Within DFT (PBEsol), O6Pb3Si (R-3, no. 148) is found to have a unit cell volume (hexagonal axes, 30 atoms) of 375.0 Å³ and a volume per atom of 12.50 Å³. Within r2SCAN meta-GGA, half-Heusler titanium nickel tin (F-43m, no. 216) is found to have a unit-cell volume of 205.9 Å³, a number of atoms in the cell of 12 and a volume per atom of 17.16 Å³. RbNaO (P4/nmm) was studied in r²SCAN+rVV10, where its volume of the conventional unit cell equals 104.4 Å³, its number of formula units Z equals 2 and its volume per atom equals 17.40 Å³. Within r2SCAN meta-GGA, CaMgN4Zr2 (R-3m, no. 166) is found to have a unit-cell volume (hexagonal axes, 24 atoms) of 296.6 Å³ and a volume per atom of 12.36 Å³. Within r²SCAN+rVV10, Br4I3Nb3Se (P3m1, no. 156) is found to have a volume of the unit cell (11 atoms) of 311.3 Å³ and a volume per atom of 28.30 Å³. Fe4LiMnO8 (C2/m, no. 12) was studied in PBE+U, where its unit cell volume equals 299.6 Å³ and its number of formula units Z equals 2. barium disulfide (BaS2) (C2/c, no. 15) was studied in r2SCAN meta-GGA, where its unit-cell volume (12 atoms) equals 357.6 Å³. AgInOS (R3m, no. 160) was studied in MACE-MPA-0 (machine-learned potential), where its cell volume (hexagonal axes, 12 atoms) equals 202.7 Å³ and its volume per atom equals 16.89 Å³. Within DFT (PBE), CsSmGeSe4 (P212121) is found to have a unit cell volume of 929.9 Å³ and a number of atoms in the cell of 28. Within DFT (PBEsol), ScSe4Tl2Y (P1, no. 1) is found to have a unit cell volume of 630.4 Å³ and a number of formula units Z of 3. C2N2TaTi3 (P-6m2, no. 187) was studied in DFT (PBEsol), where its cell volume (Z = 1) equals 79.37 Å³. Within SevenNet-0 (machine-learned potential), AsCoRh (Pnma, no. 62) is found to have a unit cell volume (12 atoms) of 158.7 Å³.